DFT results

## PbSe2 (space group I4/mcm), (001) plane strained biaxially by -0.75%
PBEsol results
lowest ω_opt(Γ) (< 0 if imaginary): -49.34 cm⁻¹

## Cd4SSe2Te (space group P-4m2)
r2SCAN results
lowest ω_opt(Γ) (< 0 if imaginary): 32.46 cm⁻¹

## Ti3Te4 (space group R-3m)
r2SCAN+rVV10 results
lowest ω_opt(Γ) (< 0 if imaginary): 39.22 cm⁻¹

## Na4BaSb2 (space group R-3m)
PBEsol results
lowest ω_opt(Γ) (< 0 if imaginary): 58.61 cm⁻¹

## SrCa4CdSe6 (space group C2/m), -1.2% biaxial strain in the (010) plane
PBEsol results
lowest ω_opt(Γ) (< 0 if imaginary): 54.80 cm⁻¹
mean electronic dielectric constant ε_∞: 6.401
direction-averaged n(0): 2.530

## ZnK3F6 (space group P-1), (001) plane strained biaxially by +1.5%
PBEsol results
lowest ω_opt(Γ) (< 0 if imaginary): 58.85 cm⁻¹

## TlNa2KBrCl3 (space group Pm), (001) plane strained biaxially by -1.5%
PBEsol results
lowest ω_opt(Γ) (< 0 if imaginary): 45.58 cm⁻¹

## B8 AlAs, (0001) plane strained biaxially by -2.4%
optB88-vdW results
lowest ω_opt(Γ) (< 0 if imaginary): 138.1 cm⁻¹